Computed values

According to r2SCAN+rVV10, AuIn24As7Se48 in P1 has a magnetic moment per formula unit of 0.00 μB.

According to r2SCAN meta-GGA, Au3 Ga2 Y1 in Pnma has a net moment per formula unit of 0.00 μB.

According to r2SCAN meta-GGA, Fe1 Te2 in Pa-3 (remark: the magnetic order is undecided) has a total spin moment per formula unit of 0.00 μB.

At the r2SCAN-L level, Ba3 Fe2 O9 Pb1 in P-3m1 (remark: not the ground state) shows a magnetic moment per formula unit of 7.55 μB.

At the r2SCAN meta-GGA level, FePdNi in I4mm shows a magnetic moment per formula unit of 4.11 μB.

According to r2SCAN meta-GGA, BaFe8As4 in I4/m has a total magnetic moment of 0.00 μB/formula unit.

At the r2SCAN meta-GGA level, Ag1 Ba3 O8 Si2 in C2/m shows a magnetic moment of 0.00 μB/formula unit.

According to r2SCAN+rVV10, Ge4 S1 Te3 in R3m has a magnetic moment of 0.00 μB per formula unit.